Calculated properties

At the r2SCAN+rVV10 level, C₁₈H₁₆N₂O₂ (P1̄, no. 2) shows a splitting of the top two valence bands of 0.06 eV.
According to r2SCAN+rVV10, La2YIn3Te6 (C2/m) has a splitting of the top two valence bands of 1.54 eV.
At the r2SCAN meta-GGA level, CuSi₂P₃ (Cc, no. 9) shows a splitting of the top two valence bands of 0.20 eV.
At the r2SCAN meta-GGA level, bismuth oxysulfide (Pnnm, no. 58) shows a splitting of the top two valence bands of 0.00 eV.
At the r2SCAN+rVV10 level, C₁₅H₁₆Cl₂N₂Pd (P1̄, no. 2) shows a splitting of the top two valence bands of 0.01 eV.
At the r2SCAN+rVV10 level, C4H3N3O (Pna21) shows a splitting of the top two valence bands of 0.00 eV.
At the r2SCAN+rVV10 level, AgBS2 (C2/c) shows a splitting of the top two valence bands of 0.82 eV.
At the r2SCAN meta-GGA level, CaAgP (F-43m) shows a splitting of the top two valence bands of 0.00 eV.
At the r2SCAN+rVV10 level, FrPbI₂Br (P4/mmm, no. 123) shows a splitting of the top two valence bands of 1.10 eV.
At the r2SCAN meta-GGA level, hexagonal praseodymium(III) oxide shows a splitting of the top two valence bands of 0.18 eV.
According to r2SCAN+rVV10, BaSb₂S₄ (Cmcm, no. 63) has a splitting of the top two valence bands of 0.29 eV.
According to r2SCAN+rVV10, Cs₃TbEr₂Se₆ (C2/m, no. 12) has a splitting of the top two valence bands of 0.00 eV.
According to r2SCAN meta-GGA, BN (F-43m) has a splitting of the top two valence bands of 0.00 eV.
At the r2SCAN meta-GGA level, magnesium metasilicate (Pna2₁, no. 33) shows a splitting of the top two valence bands of 0.00 eV.
At the r2SCAN meta-GGA level, Sr₂SnO(PO₄)₂ (C2/c, no. 15) shows a splitting of the top two valence bands of 0.00 eV.
At the r2SCAN meta-GGA level, AgInF₄ (P2₁/c, no. 14) shows a splitting of the top two valence bands of 0.32 eV.
According to r2SCAN meta-GGA, Bi₁₁O₁₆(PO₄) (P1, no. 1) has a splitting of the top two valence bands of 0.08 eV.
According to r2SCAN meta-GGA, Na5UO2(HSO4)(SO4)3·H2O (P-1) has a splitting of the top two valence bands of 0.01 eV.
According to r2SCAN+rVV10, SbAsS₃ (Pnma, no. 62) has a splitting of the top two valence bands of 0.00 eV.
According to r2SCAN meta-GGA, NaTl(BH₄)₂ (R3̄m, no. 166) has a splitting of the top two valence bands of 1.17 eV.
According to r2SCAN+rVV10, C₂₈H₂₆Si₂ (P1̄, no. 2) has a splitting of the top two valence bands of 0.64 eV.
At the r2SCAN meta-GGA level, Ba4Nb2O9 (P-3m1) shows a splitting of the top two valence bands of 0.04 eV.
According to r2SCAN meta-GGA, ThPtSn (F-43m) has a splitting of the top two valence bands of 0.00 eV.
At the r2SCAN meta-GGA level, K₂HgSnO₄ (C2, no. 5) shows a splitting of the top two valence bands of 0.49 eV.